Computed values

At the GGA-PBEsol level, the barium lead silver oxide BaPb<sub>2</sub>Ag<sub>3</sub>O<sub>6</sub> in C2/m shows a volume of the conventional unit cell (Z = 2) of 377.9 Å³.
According to DFT-LDA, tin sesquioxide in C2/m has a conventional cell volume (Z = 4) of 294.0 Å³.
According to r²SCAN, ordered PbSe<sub>1.5</sub>S<sub>0.5</sub> in Fmm2 has a volume of the unit cell (24 atoms) of 634.4 Å³.
At the GGA-PBE level, the bismuth lead tantalum oxide BiPb<sub>2</sub>TaO<sub>6</sub> in Fm-3m shows a cell volume V (40 atoms) of 635.8 Å³ and a volume per atom of 15.90 Å³.
According to PET-OMat-S (machine-learned potential), CoNiB2 in Amm2 has a unit cell volume (Z = 2) of 63.32 Å³ and a volume per atom of 7.915 Å³.
At the HSE level, intermetallic Sc<sub>3</sub>Ni<sub>2</sub>Zn in P4/mmm shows a cell volume (6 atoms) of 100.1 Å³.
At the HSE level, intermetallic MoRu<sub>2</sub>Co in Pmm2 shows a unit-cell volume of 103.2 Å³, a number of atoms in the cell of 8 and a volume per atom of 12.90 Å³.
According to r²SCAN, SbBO<sub>3</sub> in P2<sub>1</sub>/c has a unit cell volume of 287.4 Å³ and a number of atoms in the cell of 20.